Simulation summary

formula; symmetry; method; result
SnSi3Ge4; P3m1; GFN1-xTB (tight binding); "cell volume V (8 atoms) 194.8 Å³; volume per atom 24.35 Å³"
Ir4GeSi3; Pm; DFT (PBE); "cell volume V 118.7 Å³; number of formula units Z 1"
trigonal ZrTiS4; P-3m1; DFT-LDA; "cell volume V 114.3 Å³; number of formula units Z 1; volume per atom 19.05 Å³"
orthorhombic ScMnCo; Imma; r2SCAN meta-GGA; "cell volume V 180.4 Å³; number of atoms in the cell 12; volume per atom 15.03 Å³"
rhombohedral Ga5N2As3; R3m; BEEF-vdW; cell volume V (hexagonal axes, Z = 3) 571.3 Å³
TiRh3; Pm-3m; DFT (PBE); "cell volume V 56.96 Å³; number of atoms in the cell 4"
cubic Cd3HgS4; P-43m; r²SCAN+D3(BJ); "cell volume V 201.2 Å³; number of atoms in the cell 8; volume per atom 25.15 Å³"
cubic K2LiSb; F-43m; r2SCAN meta-GGA; "cell volume V 484.8 Å³; number of formula units Z 4"
CuHfTaS5; Cmc21; r²SCAN+rVV10; "cell volume V 677.1 Å³; number of formula units Z 4"
CsCl-type MgAg; -; PW91; cell volume V (Z = 1) 37.00 Å³
orthorhombic K2CdO2; Pbcn; r2SCAN meta-GGA; cell volume V (20 atoms) 381.4 Å³
rhombohedral Ti2Ni3Cu3; R32; r2SCAN meta-GGA; "cell volume V (hexagonal axes) 293.3 Å³; number of atoms in the cell 24"